## CaIrGa2Al2 in Pmma, 193Ir Mössbauer spectrum
r2SCAN results
isomer shift against Ir metal (Ir): 0.59 mm/s

## RuIrPdPt in P4mm, 193Ir Mössbauer spectrum
r2SCAN results
isomer shift against Ir metal (Ir): 0.56 mm/s

## Sc4IrAu3 in P4/mmm, 193Ir Mössbauer effect
r2SCAN results
isomer shift against Ir metal (Ir): 1.38 mm/s

## Rh2IrZn8 in Immm, 193Ir Mössbauer effect
r2SCAN results
isomer shift against Ir metal (Ir): -0.69 mm/s

## LaRhIr2 in R-3m, 193Ir Mössbauer spectrum
r2SCAN results
isomer shift against Ir metal (Ir): 1.27 mm/s

## HfIrZnAl in F-43m, 193Ir Mössbauer effect
r2SCAN results
isomer shift against Ir metal (Ir): 1.12 mm/s
quadrupole splitting (Ir): 0.00 mm/s

## ScIr2Ga7 in I4/mmm, 193Ir Mössbauer effect
r2SCAN results
isomer shift against Ir metal (Ir): 0.54 mm/s

## Y2IrZn16 in R3m, 193Ir Mössbauer spectrum
r2SCAN results
isomer shift against Ir metal (Ir): -0.74 mm/s